DFT results

With DFT-r2SCAN, we obtain for a (210)-oriented surface of Y2CrO5 (Pnma, no. 62) a surface energy of 0.86 J/m2. Calculations on a (120)-oriented surface of Ga3BO6 (Pnma, no. 62) with r2SCAN+rVV10 yield a surface energy of 1.74 J/m2. With DFT-r2SCAN, we obtain for a (110)-oriented surface of Ti3VN4 (Cmmm, no. 65) (outermost layer half a plane of TiV, subsurface 2 N) a surface energy of 2.95 J/m2. With DFT-r2SCAN, we obtain for a (10-14)-oriented surface of LaMoN3 (R3c, no. 161) (remark: may be polar) a surface energy of 2.10 J/m2. With DFT-r2SCAN, we obtain for a (001)-oriented surface of tetragonal Nb4N3 a surface energy of 1.83 J/m2. With DFT-r2SCAN, we obtain for a (100)-oriented surface of La2Be2O5 (C2/c, no. 15) a surface energy of 1.14 J/m2. Calculations on the (210) surface of Zr2S (Pnnm) with DFT-r2SCAN yield a surface energy of 1.51 J/m2. Calculations on the (010) surface of MgSbSe2Br (C2/m) (7.9 Å film) with DFT-PBEsol yield a surface energy of 0.37 J/m2. Calculations on a (112)-oriented surface of LiAl3 (I4/mmm, no. 139) with DFT-r2SCAN yield a surface energy of 0.70 J/m2. With r2SCAN+rVV10, we obtain for the (10-11) surface of Ge2Te3 (P-3m1) a surface energy of 0.42 J/m2. Calculations on a (30-1)-oriented surface of Cu2ZnSiTe2S2 (C2, no. 5) with DFT-r2SCAN yield a surface energy of 0.42 J/m2. Calculations on a (10-12)-oriented surface of TaNi2Be (P63/mmc, no. 194) (no spin) with DFT-PBEsol yield a surface energy of 2.82 J/m2.